crystal & space group & functional & E$_{form}$ [eV/atom] & measured \\
\hline
La$_2$Rh & R$\bar{3}$m, No. 166 & PBEsol & -0.48 & - \\
K$_3$NbSe$_4$ & Pnma, No. 62 & r2SCAN+rVV10 & -1.31 & - \\
NaTl$_2$NpS$_4$ & P2/m, No. 10 & r2SCAN+rVV10 & -1.11 & - \\
PbSe & I4/mmm & r2SCAN+rVV10 & -0.58 & PbSe (Fm-3m): formation enthalpy = -102.9 kJ/mol, or -0.5332 eV/atom (298 K) \\
Rb$_2$AuCl & R$\bar{3}$m, No. 166 & PBEsol & -1.01 & - \\
CoPt$_2$Te$_4$ & P3m1, No. 156 & r2SCAN+rVV10 & -0.34 & - \\
V2Se & P4/nmm & r2SCAN+rVV10 & -0.54 & - \\
BaZnF$_5$ & Immm, No. 71 & r²SCAN & -2.84 & - \\
Sn$_2$AlNbO$_6$ & Pmm2, No. 25 & r²SCAN & -2.26 & - \\
double perovskite Ba$_2$MgMoO$_6$ & - & r2SCAN+D3(BJ) & -2.95 & - \\
Nb$_8$In & I4/mmm, No. 139 & r²SCAN & -0.01 & - \\
ThNi$_2$Rh$_3$ & P6/mmm, No. 191 & r²SCAN & -0.48 & - \\